r²SCAN run on BaLa2PtO5 [P4/mbm], (110) surface, ending in La over half a plane of Ba2O2 and 2 O (remark: The ionisation energy lies outside the usual range, so it may be wrong) finished: unoccupied surface-state position below the conduction band edge = 1.87 eV, mean of the two principal surface stresses (tension positive) = 0.3 N/m